Compound  Space group  System  Theory  Remark  Result  observed
Cl3Rb4SbZn  P63/mmc, no. 194  -  hybrid DFT (HSE06)  -  net magnetic moment 0.00 μB per atom  -
BrHRa  P4/nmm, no. 129  -  DFT (r2SCAN)  -  density 6.10 g/cm³; energy above competing phases -48 meV/atom; cohesive energy 3.31 eV/atom  -
ordered Sc0.5Al0.5N  P3m1, no. 156  +1.2% biaxial strain parallel to (0001)  hybrid DFT (HSE06)  -  calculated band gap 4.41 eV  -
CaI3Na  R3c, no. 161  -  r²SCAN+rVV10  -  density 3.86 g/cm³; energy above competing phases 28 meV/atom; cohesive energy 3.21 eV/atom  -
C2SiTi  P-4m2, no. 115  -1% biaxial strain parallel to (110)  DFT (PBEsol)  -  calculated band gap 0.42 eV  -
zinc-blende AsB  -  at p = 4 GPa  DFT (PBEsol)  -  lattice constant a 4.726 Å; density 5.395 g/cm³; mean distance to the nearest neighbour 2.046 Å; shortest distance from As to its first shell of neighbours 2.046 Å; longest distance from As to its first shell of neighbours 2.046 Å; change in volume -2.667 %  AsB (zincblende, F-43m) at ambient pressure: a = 4.776 Å (298 K), density = 5.22 g/cm³ (300 K)
GaLa2Y  P4/mmm, no. 123  -  r²SCAN+rVV10  -  density 6.42 g/cm³; energy above competing phases 109 meV/atom; cohesive energy 4.25 eV/atom; states at Fermi level 0.93 per eV per atom  -
beta″-Al3Mg  -  -  PBEsol, Reuss's bound at 300 K  -  Reuss bulk modulus at 300 K by PBEsol 63 GPa  -
Al2Au  Fm-3m, no. 225  in the unit cell of AuIn2  DFT (PBEsol)  -  mean distance to the nearest neighbour 2.829 Å; mean distance from the Al site to its 4 nearest neighbours 2.829 Å  -
ordered Cs0.75K0.25F  Pm-3m, no. 221  -  DFT (PBEsol)  -  mean electronic relative permittivity 2.329; long-wavelength refractive index (mean over directions) 1.526; birefringence (extraordinary less ordinary index) 0.000  -
AsGe2Hf3Mo3  P-6, no. 174  -  DFT (r2SCAN)  the magnetic order is undecided  largest atomic moment 0.26 μB; magnetisation 0.08 T; size of the spin polarisation at Fermi level 34 %; lead of parallel spins over the best other order 2.9 meV per magnetic atom  -
BiSeCl  Pnma  -  r²SCAN+rVV10  -  lowest optical vibration 28 cm⁻¹; highest vibration at Γ, with the longitudinal shift 219 cm⁻¹  -